First-principles data

formula	space group	theory	result
WTa$_{5}$Ag$_{2}$	No. 115	MACE-MPA-0 (machine-learned potential)	cell volume 140.1 Å³; number of formula units Z 1
Fe$_{2}$TiS$_{4}$	No. 121	r2SCAN meta-GGA	cell volume (Z = 2) 323.5 Å³
CdZn$_{2}$S$_{3}$	No. 157	DFT-LDA	cell volume 245.6 Å³; number of formula units Z 2
NiAs-type CoAs	-	r2SCAN meta-GGA	cell volume 53.72 Å³; number of atoms in the cell 4
Ag2Al2SeS3	C2	PET-OMAD-S (machine-learned potential)	cell volume 343.4 Å³; number of atoms in the cell 16
NbAlB$_{4}$	No. 191	r2SCAN meta-GGA	cell volume 53.10 Å³; number of formula units Z 1; volume per atom 8.850 Å³
Mg$_{3}$Zn$_{3}$GeO$_{8}$	No. 12	MACE-MPA-0 (machine-learned potential)	cell volume (Z = 2) 315.6 Å³; volume per atom 10.52 Å³
Ba2Sn2S3O3	Fmmm	AM05	cell volume (Z = 4) 798.5 Å³
Pb$_{4}$CdTe$_{5}$	No. 12	r2SCAN meta-GGA	cell volume 669.5 Å³; number of atoms in the cell 20
HfS$_{2}$	No. 166	r2SCAN+D3(BJ)	cell volume (hexagonal axes) 406.9 Å³; number of formula units Z 6
HfGeO$_{4}$	No. 115	SCAN	cell volume 62.35 Å³; number of atoms in the cell 6
cubic BaFeO$_{3}$	-	rSCAN	cell volume 60.90 Å³; number of atoms in the cell 5
CsPt$_{4}$Sb$_{2}$	No. 65	r2SCAN+rVV10	cell volume (Z = 2) 336.1 Å³
Cu2Zn3	R-3m	HSE06 hybrid DFT	cell volume (hexagonal axes, 15 atoms) 199.6 Å³
Pt2PdRuSi4	Pm	DFT (PBE)	cell volume 119.0 Å³; number of formula units Z 1
Ti$_{2}$OF$_{5}$	No. 44	SevenNet-l3i5 (machine-learned potential)	cell volume (16 atoms) 238.2 Å³; volume per atom 14.89 Å³
Li$_{2}$PdH$_{4}$	No. 139	DFT (PBE)	cell volume (Z = 2) 133.3 Å³
PbTi3O7	P21/m	PET-OMat-S (machine-learned potential)	cell volume 276.2 Å³; number of atoms in the cell 22
Sr$_{3}$PSb	No. 25	PET-OMAD-S (machine-learned potential)	cell volume 198.7 Å³; number of atoms in the cell 5; volume per atom 39.73 Å³
TiTaAl$_{2}$	No. 65	PET-OMAD-S (machine-learned potential)	cell volume 128.1 Å³; number of atoms in the cell 8; volume per atom 16.02 Å³
PtCuAl3	P-3m1	r2SCAN meta-GGA	cell volume (Z = 2) 155.1 Å³
CuAl$_{3}$	No. 139	r2SCAN meta-GGA	cell volume 117.8 Å³; number of atoms in the cell 8; volume per atom 14.73 Å³
Mg$_{3}$Si$_{2}$GeP$_{6}$	No. 157	SevenNet-l3i5 (machine-learned potential)	cell volume (12 atoms) 266.2 Å³
CsKZrSe3	C2/c	r2SCAN+rVV10	cell volume 827.0 Å³; number of atoms in the cell 24